Calculated properties

## Cr₆GaGe (Pm-3, no. 200)
DFT-r2SCAN results
magnetic moment: 0.00 μB/formula unit

## HfMoN₂F₂ (P-4m2, no. 115)
revPBE results
remark: another spin order may be lower
net magnetic moment per formula unit: 2.00 μB

## Cd(OH)F (Pnma, no. 62)
HSE06+D3 results
total spin moment per formula unit: 0.00 μB

## In4Ga3P3Se6 (F222)
r2SCAN+rVV10 results
magnetic moment: 0.00 μB/formula unit